Q: What does DFT-r2SCAN give for BiLaO4 (space group No. 15)?
A: The unit-cell volume (24 atoms) is 356.6 Å³.

Q: What does DFT-PBEsol give for C4H12I4N2 (space group No. 2)?
A: The unit cell volume (22 atoms) is 320.7 Å³ and the volume per atom is 14.58 Å³.